{"formula": "orthorhombic BaAgZnO3", "sg": "Amm2", "xc": "DFT (r2SCAN)", "volume of the conventional unit cell [Å³]": 356.2, "number of atoms in the cell": 24}
{"formula": "monoclinic zirconium oxide", "sg": "P21/c", "xc": "PET-OMat-S (machine-learned potential)", "unit cell volume [Å³]": 144.5, "number of formula units Z": 4}
{"formula": "tetragonal Tl2PbGeSe4", "sg": "I-42m", "xc": "DFT (r2SCAN)", "volume of the conventional unit cell [Å³]": 471.0, "number of formula units Z": 2}
{"formula": "orthorhombic ordered CdS0.2Se0.4Te0.4", "sg": "Imm2", "xc": "DFT-PBEsol", "conventional cell volume [Å³]": 474.3, "number of atoms in the cell": 20}
{"formula": "Sc4GeSe2S", "sg": "P2/m", "xc": "DFT (LDA)", "volume of the unit cell [Å³]": 148.9, "number of formula units Z": 1}
{"formula": "orthorhombic NiAu5In2", "sg": "Pmm2", "xc": "DFT-PBEsol", "conventional cell volume [Å³]": 136.0, "number of formula units Z": 1}
{"formula": "K2NaCrCl6", "sg": "Fm-3m", "xc": "r2SCAN+U+rVV10", "conventional cell volume (Z = 4) [Å³]": 991.2}
{"formula": "SnGe9", "sg": "Imm2", "xc": "GFN1-xTB (tight binding)", "volume of the conventional unit cell [Å³]": 499.9, "number of formula units Z": 2}
{"formula": "Rh3BSn", "sg": "I4/mcm", "xc": "DFT (r2SCAN)", "volume of the conventional unit cell (Z = 4) [Å³]": 278.4, "volume per atom [Å³]": 13.92}
{"formula": "orthorhombic YFe2Co2B", "sg": "Cmm2", "xc": "DFT (r2SCAN)", "unit cell volume (Z = 4) [Å³]": 308.2}
{"formula": "orthorhombic Cu14GaSi", "sg": "Amm2", "xc": "DFT (r2SCAN)", "unit cell volume (32 atoms) [Å³]": 374.4, "volume per atom [Å³]": 11.70}
{"formula": "Nb6CN2", "sg": "P312", "xc": "DFT (LDA)", "cell volume V [Å³]": 120.1, "number of formula units Z": 1}
{"formula": "Sc11Ga20VO48", "sg": "F222", "xc": "DFT (r2SCAN)", "unit cell volume [Å³]": 3398, "number of formula units Z": 4}
{"formula": "Mg5Pd", "sg": "P4/mmm", "xc": "DFT (r2SCAN)", "unit cell volume [Å³]": 120.9, "number of atoms in the cell": 6}
{"formula": "monoclinic AuTlCl4", "sg": "C2/m", "xc": "PBE+D3(BJ)", "unit cell volume (Z = 2) [Å³]": 319.5, "volume per atom [Å³]": 26.62}
{"formula": "rhombohedral InSbS2", "sg": "R-3m", "xc": "r2SCAN+rVV10", "volume of the conventional unit cell (hexagonal axes) [Å³]": 295.1, "number of atoms in the cell": 12, "volume per atom [Å³]": 24.59}
{"formula": "CuTi8N4S8", "sg": "R-3m", "xc": "DFT (r2SCAN)", "unit cell volume (hexagonal axes, 63 atoms) [Å³]": 901.5}
{"formula": "cubic NbIr3", "sg": "Pm-3m", "xc": "RPBE", "cell volume V (Z = 1) [Å³]": 60.88, "volume per atom [Å³]": 15.22}
{"formula": "tetragonal Al2SiTe", "sg": "I-42d", "xc": "hybrid DFT (HSE06)", "cell volume V [Å³]": 422.1, "number of atoms in the cell": 16}
{"formula": "rhombohedral SrAl2O(BO3)2", "sg": "R32", "xc": "DFT (r2SCAN)", "unit-cell volume (hexagonal axes, 36 atoms) [Å³]": 501.8}
{"formula": "tetragonal PtMn4", "sg": "I4/m", "xc": "DFT (r2SCAN)", "remark": "not the ground state; doubtful", "conventional cell volume (Z = 2) [Å³]": 114.8, "volume per atom [Å³]": 11.48}
{"formula": "tetragonal LaRh2Li4", "sg": "I4/mmm", "xc": "hybrid DFT (HSE06)", "unit-cell volume (14 atoms) [Å³]": 221.7}
{"formula": "triclinic Ag15MgCd8AlGe7Se32", "sg": "P1", "xc": "HSEsol", "volume of the conventional unit cell [Å³]": 1649, "number of formula units Z": 1, "volume per atom [Å³]": 25.76}
{"formula": "CaY3", "sg": "P-6m2", "xc": "SCAN", "unit cell volume [Å³]": 140.1, "number of atoms in the cell": 4, "volume per atom [Å³]": 35.03}
{"formula": "Ba2HgGa2O6", "sg": "R-3m", "xc": "DFT-PBEsol", "cell volume V (hexagonal axes, Z = 3) [Å³]": 559.9, "volume per atom [Å³]": 16.97}
{"formula": "monoclinic Ca2CdAuZn4", "sg": "Pm", "xc": "DFT-PBEsol", "remark": "doubtful: it relaxed to a cell whose proportions differ from the given one's by over 8%", "unit-cell volume [Å³]": 156.7, "number of formula units Z": 1, "volume per atom [Å³]": 19.59}
{"formula": "orthorhombic GdNiGeSi", "sg": "Cmcm", "xc": "DFT (r2SCAN)", "cell volume V (Z = 4) [Å³]": 272.3}
{"formula": "trigonal GeSi3", "sg": "P3m1", "xc": "GFN1-xTB (tight binding)", "cell volume V [Å³]": 90.23, "number of formula units Z": 1, "volume per atom [Å³]": 22.56}
{"formula": "trigonal Si3P4", "sg": "P31c", "xc": "PET-MAD-S 1.6 (machine-learned potential)", "volume of the conventional unit cell (Z = 4) [Å³]": 578.6}
{"formula": "Ta2HfC2Si", "sg": "I4mm", "xc": "vdW-DF3-opt2", "volume of the unit cell (Z = 2) [Å³]": 173.6, "volume per atom [Å³]": 14.47}
{"formula": "triclinic YTaIBr7", "sg": "P1", "xc": "PBE+D3(BJ)", "unit-cell volume (10 atoms) [Å³]": 336.4}
{"formula": "LaYScAlO6", "sg": "I-4", "xc": "DFT-PBEsol", "conventional cell volume [Å³]": 229.1, "number of formula units Z": 2}